Computed values

When orthorhombic La4ZnGeO (space group #63) is calculated with r2SCAN, the interband ε2 (0.5 eV) is 38, the interband ε2 (0.75 eV) is 33, the interband ε2 (1 eV) is 28, the interband ε2 (1.25 eV) is 28, the interband ε2 (1.5 eV) is 22 and the interband ε2 (2 eV) is 15.